Calculated properties

r2SCAN run on NiCuBi in P4/nmm, No. 129 finished: elastic constant (C11) = 144 GPa, elastic constant (C12) = 55.9 GPa, elastic constant (C13) = 76.0 GPa, elastic constant (C33) = 131 GPa, elastic constant (C44) = 41.4 GPa, elastic constant (C66) = 25.1 GPa
r2SCAN run on YCuGa2Al in I-4m2, No. 119 finished: states at the Fermi level = 0.19 per eV per atom
r2SCAN run on Ca6SbO8 in Fm-3m, No. 225 finished: states at Fermi level with spin-orbit coupling = 0.16 per eV per atom
r2SCAN+rVV10 run on MgMn2Rh2P4 in P2_1/m, No. 11 finished: largest atomic moment = 2.78 μB, magnetisation = 0.00 T, size of the spin polarisation at Fermi level = 0.00 %, lead of parallel spins over the best other order = -129 meV per magnetic atom